First-principles data

compound, symmetry, functional, result
Bi8In3IrTa3AsO28, P1, HSE, volume of the unit cell (Z = 1) 610.7 Å³
Al6NP4As, P3m1, LC-ωPBE, unit cell volume (12 atoms) 223.3 Å³
La4PTe2Se, P2/m, HSE, unit cell volume 245.5 Å³; number of atoms in the cell 8; volume per atom 30.68 Å³
Ti4RhPd, P4/mmm, r2SCAN+D3(BJ)-ATM, cell volume V (6 atoms) 92.54 Å³